IrPtAl2 (space group Cmme)
functional: r2SCAN meta-GGA
cell volume: 227.7 Å³
number of atoms in the cell: 16

Ga2O3 (space group P-3m1, #164)
functional: r2SCAN+rVV10
cell volume (Z = 2): 110.9 Å³